crystal & symmetry & theory & unit-cell volume [Å³] & number of formula units Z \\
\hline
In2Se & P21/m & r2SCAN & 161.0 & 2 \\